1. Ag2HgGeTe2S2 [C2, #5]: HSE06 theoretical E_gap 0.9 eV
2. NiF3 [C2/c]: r²SCAN+U theoretical E_gap 0.0 eV
3. PmCd2F7 [I4/m, #87]: HSE06 (remark: 4f levels left out) theoretical E_gap 6.1 eV
4. Zn6S5Te [R3, #146]: PBEsol theoretical E_gap 1.7 eV
5. Ru3Ni2Cu [C2, #5]: HSE06 theoretical E_gap 0.0 eV
6. columbite calcium metaniobate: r²SCAN0 theoretical E_gap 6.5 eV
7. RbNaCdO2 [C2/m, #12]: HSE06 theoretical E_gap 2.5 eV
8. AgBC4P3N [R3m, #160]: PBEsol theoretical E_gap 3.0 eV
9. orthorhombic silicon disulfide, -1% [100] uniaxial strain: LDA (remark: doubtful: the k-points may have missed a band edge, or a crossing of bands) theoretical E_gap 2.7 eV
10. ordered Ca2AsCl0.5I0.5 [C2/m, #12]: HSE06 theoretical E_gap 2.3 eV
11. CaRhBr6 [R-3, #148]: optPBE-vdW theoretical E_gap 0.0 eV
12. black P [Cmce]: HSE06 theoretical E_gap 0.4 eV; vs lab value: band gap = 0.31 eV (black, electrical and photoconductivity measurements)
13. Re3VS6Se2 [P3m1, #156]: r²SCAN theoretical E_gap 0.0 eV
14. trititanium aluminide (Ti3Al) [I4/mmm, #139], (100)-oriented surface, slab thickness = 3.9 Å: HSE06 theoretical E_gap 0.0 eV; vs lab value: bulk Ti3Al (P63/mmc): band gap = 0 eV (metallic, no gap)
15. WAl [Cmcm, #63]: r²SCAN theoretical E_gap 0.0 eV
16. TeO2 [P212121]: HSE06 theoretical E_gap 4.2 eV; vs lab value: TeO2 (amorphous): optical gap = 3.79 eV (UV optical absorption)
17. elpasolite Cs2KScCl6: PBEsol theoretical E_gap 4.1 eV
18. Tl2GeTeO6 [R3, #146]: DD-r²SCANH with spin-orbit coupling theoretical E_gap 3.8 eV
19. In2(CN2)3 [P-31m, #162]: HSE06 theoretical E_gap 3.5 eV
20. alpha-Zn3P2 [P42/nmc]: r²SCAN0 theoretical E_gap 2.0 eV; vs lab value: band gap = 1.5 eV
21. KP3 [I4/mcm, #140]: HSE06 theoretical E_gap 1.7 eV
22. TcSi24O47 [P1, #1]: HSE06 theoretical E_gap 2.4 eV
23. ordered InP0.2As0.8 [I-4m2, #119], -1.2% equibiaxial strain in (001): TPSSh (remark: doubtful: the k-mesh, or the interpolation on it, may be too coarse) theoretical E_gap 0.5 eV
24. HfTiCo2W2 [Imm2]: PBEsol theoretical E_gap 0.0 eV